Task: estimate the PET-OMAD-S (machine-learned potential) result for Ge3Si (space group C2/m).
Answer: mean lattice thermal conductivity at 300 K 36.53 W/(m K) and mean lattice thermal conductivity at 300 K with a single isotope of each element 41.07 W/(m K)

Q: What does r²SCAN give for La2MgNbO6 (space group R-3)?
A: The energy above hull is 45 meV/atom, the cohesive energy is 6.63 eV/atom and the density is 6.40 g/cm³.

Q: What does r²SCAN give for Ta5RhPt4 (space group P4/mmm)?
A: The mean Bader charge (Ta) is 1.15 e, the mean Bader charge (Rh) is -1.06 e and the mean Bader charge (Pt) is -1.17 e.

Q: What does r²SCAN+rVV10 and r²SCAN give for Hg3BeTe4 (space group I-42m) (remark: signs depend on the cell's orientation)?
A: The piezoelectric strain coefficient (d14) is -9.3 pC/N and the piezoelectric strain coefficient (d36) is 0.0 pC/N.